| compound | space group | case | functional | remark | result |
|---|---|---|---|---|---|
| Sr<sub>3</sub>CoC<sub>3</sub>N<sub>3</sub> | P6<sub>3</sub>/m | Co monovacancy | r²SCAN with HSE06 band edges | further charges may be stable | number of unpaired electrons (q = +3) 0.00; number of unpaired electrons (q = +2) 1; number of unpaired electrons (q = +1) 0.00 |
| β-Ga<sub>2</sub>O<sub>3</sub> | C2/m | Cr in an interstitial position | r²SCAN with HSE06 band edges | further charges may be stable | number of unpaired electrons (q = +4) 2; number of unpaired electrons (q = +3) 3; number of unpaired electrons (q = +1) 5; number of unpaired electrons (q = 0) 4 |
| moissanite-6H (SiC) | - | Si self-interstitial | r²SCAN with HSE06 band edges | further charges may be stable | number of unpaired electrons (q = +4) 0.00; number of unpaired electrons (q = +2) 0.00; number of unpaired electrons (q = +1) 1; number of unpaired electrons (q = 0) 0.00 |
| Ti<sub>2</sub>PtBa<sub>4</sub>O<sub>10</sub> | Cmce | Ba monovacancy, 8f site at (0, 0.23, 0.1) | r²SCAN with HSE06 band edges | further charges may be stable | number of unpaired electrons (q = -1) 1; number of unpaired electrons (q = -2) 0.00 |
| Al<sub>2</sub>Ca<sub>3</sub>P<sub>4</sub> | C2/c | P monovacancy, 8f site at (0.16, 0.09, 0.94) | r²SCAN with HSE06 band edges | - | number of unpaired electrons (q = +3) 0.00; number of unpaired electrons (q = +2) 1; number of unpaired electrons (q = +1) 0.00; number of unpaired electrons (q = 0) 1; number of unpaired electrons (q = -1) 0.00 |
| BaHfN2 | P4/nmm | Ba on Hf's site | r²SCAN with HSE06 band edges | - | number of unpaired electrons (q = -1) 1; number of unpaired electrons (q = -2) 0.00 |
| hexagonal diamond Si | P63/mmc | N on Si's site | r²SCAN with HSE06 band edges | - | number of unpaired electrons (q = +1) 0.00; number of unpaired electrons (q = 0) 1; number of unpaired electrons (q = -1) 0.00 |
| BiAgCa<sub>2</sub>S<sub>4</sub> | Fmm2 | Bi monovacancy | r²SCAN with HSE06 band edges | - | number of unpaired electrons (q = -2) 1; number of unpaired electrons (q = -3) 0.00 |